Ba4P2O (space group Cmce)
functional: r²SCAN+rVV10
unit cell volume (28 atoms): 880.0 Å³

GaTa4Se8 (space group F-43m)
functional: GGA-PBEsol
unit cell volume (Z = 4): 1106 Å³

orthorhombic CaAl₂Se₄ (space group Cccm, #66)
functional: PET-OMAD-S (machine-learned potential)
unit cell volume (28 atoms): 683.3 Å³

Zr4MoZn3 (space group P4/mmm)
functional: r2SCAN meta-GGA
unit cell volume (Z = 1): 148.3 Å³
volume per atom: 18.54 Å³

cubic Hf₃MoC₄ (space group Pm-3m, #221)
functional: DFT-LDA
unit cell volume (8 atoms): 90.56 Å³
volume per atom: 11.32 Å³

tetragonal YFe₂H₄ (space group I4₁/a, #88)
functional: r2SCAN meta-GGA
unit cell volume (Z = 4): 248.4 Å³

orthorhombic Rb₂TlNO₄ (space group Imm2, #44)
functional: mBEEF
unit cell volume (Z = 2): 295.7 Å³

orthorhombic Li₂CuAgO₄ (space group Pmm2, #25)
functional: SevenNet-l3i5 (machine-learned potential)
unit cell volume (Z = 1): 94.50 Å³